| compound | space group | system | theory | result |
|---|---|---|---|---|
| monoclinic CdBiO2Cl | P2_1/m | cell and ions relaxed in r2SCAN+rVV10 | DD-r²SCANH with spin-orbit coupling | calculated bandgap 4.90 eV |
| C10H6Cd2Cl4CuN4O4 | C2/c | - | r²SCAN+rVV10 | VB1–VB2 splitting in the spin channel of the VBM 0.28 eV |
| tetragonal Al4Co2Fe | I4/mmm | - | r2SCAN meta-GGA | real part of the dielectric constant at a wavelength of 633 nm -5.4; ε2 at 633 nm 16 |
| tetragonal AlGa2Cu5 | I4/mmm | - | r2SCAN meta-GGA | copper 3d occupation number per atom 9.7; normalized first moment of the occupied Cu 3d projected density of states about EF -3.73 eV; gallium 4s occupation number per atom 1.1; normalized first moment of the occupied Ga 4s projected density of states about EF -7.52 eV; gallium 4p occupation number per atom 2.6; normalized first moment of the occupied Ga 4p projected density of states about EF -4.70 eV |
| trigonal TiCaTeO6 | P-31c | n-type carriers | r²SCAN with spin–orbit coupling | thermoelectric power (TEP) at 300 K with doping of 1e+18 per cubic centimetre -573 μV/K; thermoelectric power (TEP) at 300 K with doping of 1e+19 per cubic centimetre -376 μV/K; thermoelectric power (TEP) at 300 K with doping of 1e+20 per cubic centimetre -192 μV/K; thermoelectric power (TEP) at 300 K with doping of 1e+21 per cubic centimetre -48 μV/K |
| tetragonal AgK5O2Te | P4/mmm | - | r²SCAN+rVV10 shifted to the HSE06 gap | refractive index at 589 nm (E ⊥ c) 1.84; nc(589 nm) 1.97 |
| CsHoGeSe3 | P21/m | - | r²SCAN+rVV10 | DOS effective mass md* of the conduction band 1.5 mₑ; effective density of states at the conduction band edge at 300 K 4.4e+19 cm^-3; spacing of the two lowest CBs 0.85 eV; effective mass of holes 0.91 mₑ; m*_DOS,h 2.4 mₑ; valence band effective density of states Nv at 300 K 9.6e+19 cm^-3 |
| rhombohedral ordered Mg0.5Zn0.5O | R-3m | F_O | r²SCAN with HSE06 band edges | (+/0) CTL below the CBM 0.02 eV |
| tetragonal GaAgMg2Te4 | I-42m | uniaxial strain ε = +4.5% along [001] | HSE06 hybrid DFT | average lateral strain -1.679 % |
| tetragonal Bi3Y4Te | I4/mmm | - | r²SCAN+rVV10 | ρ_calc 7.53 g/cm^3; E_hull (compound itself excluded from the hull) -1 meV per atom; cohesive energy of the solid 4.71 eV atom⁻¹; electronic density of states at the Fermi level N(EF) 0.25 per eV per atom |
| Ti2TaNb8 | C2/m | - | r2SCAN meta-GGA | mean Bader charge on titanium atoms 0.89 e; mean Bader charge on tantalum atoms -0.29 e; mean Bader charge on niobium atoms -0.19 e |
| trigonal ScTlGeI6 | P312 | - | r²SCAN+rVV10 shifted to the HSE06 gap | direct absorption edge (α = 1 μm⁻¹) 3.01 eV; calculated optical absorption onset relative to Eg 0.16 eV; direct absorption edge (α = 10 μm⁻¹) 3.04 eV; direct absorption coefficient at 589 nm 0.00 per μm; ideal PCE at 0.5 μm absorber thickness (direct transitions only) 4.3 % |
| Sc2O2S(0001) grown on BaSnO3(100) | - | - | r²SCAN+rVV10 | separation work 1.16 J m-2; shortest film–substrate distance 2.10 Å; interface dipole 0.420 eV |
| orthorhombic Si3Ge2C | Cmc2_1 | - | PET-MAD-S 1.6 (machine-learned potential) | GH 76.08 GPa; Hill-averaged Young's modulus 185.5 GPa; alloy formation enthalpy from the P63mc parent compounds SiC and SiGe 195.5 meV per atom; ν_VRH 0.219; theoretical Vickers hardness (Hv, empirical model) 11.49 GPa; longitudinal sound speed in the polycrystalline material 7.280 km/s |
| rhombohedral Mn3Tl2CsCl9 | R-3m | - | r²SCAN with spin–orbit coupling | magnetocrystalline anisotropy coefficient -0.12 MJ/m³; anisotropy energy E_ani -0.096 meV per magnetic atom |
| PaTa3O10 | Fddd | - | r2SCAN meta-GGA | ΔE_hull 0.0 meV per atom; cohesive energy of the solid 7.49 eV atom⁻¹; ρ_calc 8.18 g/cm^3; ΔEf with SOC -3.298 eV atom⁻¹ |